First-principles data

r2SCAN gives the (100) surface plane of tetragonal Ga$_7$Na$_2$Ge (P$\bar{4}$m2, tetragonal) a surface energy of 0.60 J/m2.

r2SCAN gives the (31$\bar{2}$) surface plane of monoclinic ReTi$_2$Zr$_6$ (C2/m, monoclinic) a surface energy of 1.90 J/m2.

r2SCAN+rVV10 gives the (012) surface plane of orthorhombic SnCu$_5$Th (Pnma, orthorhombic) a surface energy of 1.79 J/m2.

r2SCAN gives the (100) surface plane of orthorhombic HgCd$_2$S$_2$Se (Cmc2$_1$, orthorhombic) (film thickness 12.6 Å) a surface energy of 0.40 J/m2.